When Ba2PdScO6 (Fm-3m) is calculated with r2SCAN meta-GGA, the Fermi-level density of states is 0.52 per eV per atom.